With r²SCAN, we obtain for Rb2NpRu3O12 (P2) a Fermi-level DOS including spin-orbit effects of 0.33 per eV per atom.
Calculations on AgAu2Zn (Immm) with r²SCAN yield a Fermi-level DOS including spin-orbit effects of 0.30 per eV per atom.
Calculations on orthorhombic LuOs$_2$Al$_{10}$ (Cmcm) with r²SCAN yield a Fermi-level DOS including spin-orbit effects of 0.27 per eV per atom and a spin-orbit-corrected cohesive energy E$_{coh}$ of 4.76 eV/atom.
With r²SCAN, we obtain for ScHf2Ti3N6 (C2/m) a Fermi-level DOS including spin-orbit effects of 0.36 per eV per atom and a spin-orbit-corrected cohesive energy E$_{coh}$ of 6.85 eV/atom.
Calculations on orthorhombic YbZn$_2$ (Imma) with r²SCAN yield a Fermi-level DOS including spin-orbit effects of 1.41 per eV per atom.
With r²SCAN, we obtain for orthorhombic FeRhPt$_3$ (Cmcm) a Fermi-level DOS including spin-orbit effects of 0.73 per eV per atom and a spin-orbit-corrected cohesive energy E$_{coh}$ of 5.28 eV/atom.
Calculations on CoRh2Te4 (C2/m) with r²SCAN yield a Fermi-level DOS including spin-orbit effects of 0.26 per eV per atom.
With r²SCAN, we obtain for monoclinic BaIrO$_3$ (C2/c) a Fermi-level DOS including spin-orbit effects of 0.48 per eV per atom.
With r2SCAN+rVV10, we obtain for monoclinic Na$_3$Mn$_2$ZrTe$_6$ (C2/m) a Fermi-level DOS including spin-orbit effects of 0.36 per eV per atom.
Calculations on orthorhombic Y$_6$PtAg$_5$ (Cmmm) with r²SCAN yield a Fermi-level DOS including spin-orbit effects of 0.57 per eV per atom.
Calculations on tetragonal KFeIrP$_2$ (I$\bar{4}$m2) with r²SCAN yield a Fermi-level DOS including spin-orbit effects of 0.06 per eV per atom and a spin-orbit-corrected cohesive energy E$_{coh}$ of 4.33 eV/atom.
With r2SCAN+rVV10, we obtain for trigonal SnSb$_{11}$ (P3m1) a Fermi-level DOS including spin-orbit effects of 0.26 per eV per atom.
With r²SCAN, we obtain for rhombohedral Hf$_2$Mn$_3$Ni (R$\bar{3}$m) a Fermi-level DOS including spin-orbit effects of 0.65 per eV per atom and a spin-orbit-corrected cohesive energy E$_{coh}$ of 4.64 eV/atom.
Calculations on Ni2InSnO6 (R3) with r2SCAN+U yield a Fermi-level DOS including spin-orbit effects of 0.20 per eV per atom.
Calculations on monoclinic Sn$_3$Sb$_2$Se (P2$_1$/c) with r2SCAN+rVV10 yield a Fermi-level DOS including spin-orbit effects of 0.44 per eV per atom.
Calculations on orthorhombic Ca$_3$Pt$_3$Tl$_2$Pb (Amm2) with r²SCAN yield a Fermi-level DOS including spin-orbit effects of 0.43 per eV per atom.
Calculations on YbMg (Pm-3m) with r²SCAN yield a Fermi-level DOS including spin-orbit effects of 2.03 per eV per atom.
Calculations on tetragonal HfPdGa$_5$ (P4/mmm) with r²SCAN yield a Fermi-level DOS including spin-orbit effects of 0.31 per eV per atom.
With r2SCAN+rVV10, we obtain for LaAuBi (C2/m) a Fermi-level DOS including spin-orbit effects of 0.36 per eV per atom.
With r²SCAN, we obtain for tetragonal CoNiRhPt (I$\bar{4}$m2) a Fermi-level DOS including spin-orbit effects of 0.63 per eV per atom and a spin-orbit-corrected cohesive energy E$_{coh}$ of 4.99 eV/atom.
With r2SCAN+rVV10, we obtain for rhombohedral PaOICl (R3m) a Fermi-level DOS including spin-orbit effects of 0.10 per eV per atom.
With r²SCAN, we obtain for tetragonal Ca$_2$Zn$_4$Ga$_3$Sn (P$\bar{4}$m2) a Fermi-level DOS including spin-orbit effects of 0.29 per eV per atom.
Calculations on rhombohedral Mg$_3$Au$_2$Al$_7$ (R$\bar{3}$m) with r²SCAN yield a Fermi-level DOS including spin-orbit effects of 0.30 per eV per atom.
Calculations on orthorhombic Li$_6$CdTl$_5$ (Immm) with r²SCAN yield a Fermi-level DOS including spin-orbit effects of 0.31 per eV per atom.